Formula & Symmetry & Theory & Formation energy per atom [eV/atom] \\
\hline
Ag$_{7}$Mg & Fm$\bar{3}$m & r2SCAN meta-GGA & -0.05 \\
Ag$_{5}$IO$_{6}$ (pentasilver orthoperiodate) & R$\bar{3}$c & r²SCAN+D4 & -0.30 \\